{"compound": "BaAl11", "space_group": "I41/amd", "method": "DFT-r2SCAN", "CIELAB lightness L*": 93, "CIELAB a*": 1, "CIELAB yellow-blue coordinate b*": 1, "C* value in CIELAB color space": 1}
{"compound": "La4Ni3Sb8", "space_group": "P-4m2, tetragonal", "method": "r2SCAN+rVV10", "CIELAB lightness L*": 72, "CIELAB a*": -1, "CIELAB yellow-blue coordinate b*": 5, "C* value in CIELAB color space": 5}
{"compound": "AuCa2NPd", "space_group": "P4/mmm, tetragonal", "method": "DFT-r2SCAN", "CIELAB lightness L*": 77, "CIELAB a*": 3, "CIELAB yellow-blue coordinate b*": 11, "C* value in CIELAB color space": 11}
{"compound": "Rh3RuSi4Y2", "space_group": "P-4m2, tetragonal", "method": "DFT-r2SCAN", "CIELAB lightness L*": 77, "CIELAB a*": -1, "CIELAB yellow-blue coordinate b*": 9, "C* value in CIELAB color space": 9}
{"compound": "Sc5PdAu4", "space_group": "P4/mmm", "method": "DFT-r2SCAN", "CIELAB lightness L*": 64, "CIELAB a*": 18, "CIELAB yellow-blue coordinate b*": 12, "C* value in CIELAB color space": 22}
{"compound": "Ba2LaMg9", "space_group": "R-3m", "method": "DFT-r2SCAN", "CIELAB lightness L*": 79, "CIELAB a*": 6, "CIELAB yellow-blue coordinate b*": -4, "C* value in CIELAB color space": 7}
{"compound": "ordered LaGa1.5Al1.5", "space_group": "P-6m2, hexagonal", "method": "DFT-r2SCAN", "CIELAB lightness L*": 84, "CIELAB a*": 1, "CIELAB yellow-blue coordinate b*": 4, "C* value in CIELAB color space": 5}
{"compound": "Cu3S2Sb", "space_group": "C2/m, monoclinic", "method": "DFT-r2SCAN", "CIELAB lightness L*": 67, "CIELAB a*": 2, "CIELAB yellow-blue coordinate b*": 5, "C* value in CIELAB color space": 6}
{"compound": "ordered YGa2.5Al0.5", "space_group": "I4/mmm, tetragonal", "method": "DFT-r2SCAN", "CIELAB lightness L*": 87, "CIELAB a*": -2, "CIELAB yellow-blue coordinate b*": 0.00, "C* value in CIELAB color space": 2}
{"compound": "GeMg3Pt12", "space_group": "P4/mmm, tetragonal", "method": "DFT-r2SCAN", "CIELAB lightness L*": 84, "CIELAB a*": -1, "CIELAB yellow-blue coordinate b*": 4, "C* value in CIELAB color space": 4}
{"compound": "La2MgPd4Sb3", "space_group": "P-4m2, tetragonal", "method": "DFT-r2SCAN", "CIELAB lightness L*": 73, "CIELAB a*": -1, "CIELAB yellow-blue coordinate b*": 3, "C* value in CIELAB color space": 3}
{"compound": "Hf3PdAl3Si2", "space_group": "P-62m", "method": "DFT-r2SCAN", "CIELAB lightness L*": 78, "CIELAB a*": 1, "CIELAB yellow-blue coordinate b*": 4, "C* value in CIELAB color space": 4}